{"formula": "ceria (CeO2)", "sg": "Fm-3m", "case": "+0.8% uniaxial strain along [110]", "xc": "r²SCAN", "lowest Γ-point phonon frequency excluding acoustic modes (imaginary reported as negative) [cm^-1]": 265.8, "mean κ_lat (T = 300 K) [W/mK]": 13.38, "κl,avg (300 K, no isotope scattering) [W/mK]": 13.40, "experimental value": "unstrained CeO2 (Fm-3m): thermal conductivity 12 W/(m K) (ceramic, 300 K)"}
{"formula": "YAlSi2O7", "sg": "C2", "xc": "r²SCAN", "lowest Γ-point phonon frequency excluding acoustic modes (imaginary reported as negative) [cm^-1]": 111.0, "average high-frequency dielectric constant": 3.078, "isotropically averaged refractive index n(λ → ∞)": 1.754}
{"formula": "ZrNbWPd", "sg": "Immm", "case": "+2% uniaxial strain along [010], other dimensions held", "xc": "PBEsol", "lowest Γ-point phonon frequency excluding acoustic modes (imaginary reported as negative) [cm^-1]": 48.81}
{"formula": "LuAsTe", "sg": "P4/nmm", "xc": "MACE-MPA-0 (machine-learned potential)", "lowest Γ-point phonon frequency excluding acoustic modes (imaginary reported as negative) [cm^-1]": -111.4}
{"formula": "Ge2S3", "sg": "R-3", "xc": "r2SCAN+rVV10", "lowest Γ-point phonon frequency excluding acoustic modes (imaginary reported as negative) [cm^-1]": 89.29}
{"formula": "SiC", "sg": "Imm2", "case": "at 5 GPa", "xc": "PET-MAD-S 1.6 (machine-learned potential)", "lowest Γ-point phonon frequency excluding acoustic modes (imaginary reported as negative) [cm^-1]": 282.4, "mean κ_lat (T = 300 K) [W/mK]": 277.7, "κl,avg (300 K, no isotope scattering) [W/mK]": 306.0, "experimental value": "SiC (6H, P63mc) at ambient pressure: thermal conductivity 5 W/(cm K) (300 K)"}
{"formula": "Ni3Sn", "sg": "I4/mmm", "case": "-3% biaxial strain in the (110) plane", "xc": "PET-MAD-S 1.6 (machine-learned potential)", "lowest Γ-point phonon frequency excluding acoustic modes (imaginary reported as negative) [cm^-1]": 163.8}
{"formula": "NaLiSn2I6", "sg": "R3", "xc": "HISS+SOC", "lowest Γ-point phonon frequency excluding acoustic modes (imaginary reported as negative) [cm^-1]": 28.11}